## lead lanthanum vanadium oxide (PbLa$_3$VO$_8$) [Cmcm, No. 63]
DFT-r2SCAN results
static dielectric constant: 18.2

## rubidium cobalt osmium oxide (RbCoOs$_2$O$_8$) [C2/m, No. 12], recoil-free γ-ray resonance absorption by osmium-189
DFT-r2SCAN results
isomer shift δ at the Os site referred to the iridium-189 source: -1.96 mm/s

## Mo$_5$SiB$_2$ T2 phase
DFT-r2SCAN results
reflectivity (450 nm): 47 %
reflectivity (550 nm): 53 %
reflectivity (633 nm): 63 %
reflectivity (650 nm): 65 %

## SiGe$_3$S$_4$Se$_4$ [P1, No. 1]
rVV10 results
E$_f$: -0.36 eV atom⁻¹

## gallium telluride (Ga$_2$Te$_3$) [Cc, No. 9]
r²SCAN+rVV10 results
effective mass of holes at 8° to the ab-plane normal: 0.17 m_0
hole mass along the b-axis: 0.92 m_0
m$_h$* (8° from a): 2.3 m_0
lab value: Ga2Te3 (α, cubic, F-43m): hole mass = 0.23 m_e

## CoAg3C6N6 [P-31m], neutral Ag vacancy, 32-atom cell
SCAN+rVV10 results
total spin magnetic moment of the cell: 1 μ_B
maximum local spin moment: 0.279 μ_B

## perovskite CaRbH$_3$
DFT-PBEsol results
hole effective mass (harmonic mean over directions): 1.324 m_0
Voigt–Reuss–Hill shear modulus: 20.02 GPa
E$_{VRH}$: 47.72 GPa
single-crystal elastic constant C11: 56.39 GPa
single-crystal elastic constant C12: 10.56 GPa
single-crystal elastic constant C44: 18.29 GPa

## InGa5AlP7 [R3m], on the lattice of InGa5AlAs7
DFT-r2SCAN results
lowest Γ-point phonon frequency excluding acoustic modes (imaginary reported as negative): 41.76 1/cm